Calculated properties

r2SCAN+U gives the (111) surface of Sr2CrMoO6 [C2/m] (ending in 2 O over O) a surface formation energy of 1.47 J/m^2.
DFT-HSE06 predicts that orthorhombic TlCdZrF7 [Cmcm] has a calculated direct band gap of 6.40 eV, a calculated SOC-corrected band gap of 6.19 eV and a calculated smallest direct gap including spin–orbit coupling (SOC) of 6.19 eV.
DFT-r2SCAN predicts that rhombohedral Sc4PtCu3 [R-3m] has a mean imaginary part of the interband dielectric function from 800 to 2500 nm of 30.
r2SCAN+rVV10 predicts that trigonal CsTlHfBr6 [P-31c] has an energy above the convex hull of 98 meV/atom, a cohesive energy per atom of 3.62 eV atom⁻¹, a density of 4.56 g/cc and a DFT+SOC formation energy of -1.523 eV atom⁻¹.
HSE06+SOC predicts that holes in the valence band of cubic TaTc [Pm-3m] has a thermoelectric power at 600 K and a carrier density of 1e+18 cm⁻³ of 8 μV/K, a thermoelectric power at 600 K and a carrier density of 1e+19 cm⁻³ of 8 μV/K, a thermoelectric power at 600 K and a carrier density of 1e+20 cm⁻³ of 8 μV/K and a thermoelectric power at 600 K and a carrier density of 1e+21 cm⁻³ of 7 μV/K.
r2SCAN+SOC predicts that mobile electrons in orthorhombic K2PdP2 [Cmcm] (remark: The undoped crystal's own electrons and holes change the coefficient by 10 μV/K or more up to 10¹⁹ per cm³ at 900 K, and the second set's often at heavier doping and lower temperature too. Those values hang on the gap, and on giving electrons and holes the same relaxation time. r2SCAN usually makes a gap too narrow. HSE06 gives these bands a gap of 1.77 eV) has a thermoelectric power at 900 K and a carrier density of 1e+18 cm⁻³ of -57 μV/K, a thermoelectric power at 900 K and a carrier density of 1e+19 cm⁻³ of -580 μV/K, a thermoelectric power at 900 K and a carrier density of 1e+20 cm⁻³ of -412 μV/K and a thermoelectric power at 900 K and a carrier density of 1e+21 cm⁻³ of -216 μV/K.
DFT-r2SCAN gives cubic Mo3NiPtN [P213] a Mo–N nearest-neighbor distance of 2.09 Å and a Ni–Pt nearest-neighbor distance of 2.52 Å.
DFT-HSE06 gives monoclinic MnVO4 [Cm] a calculated direct band gap of 2.21 eV.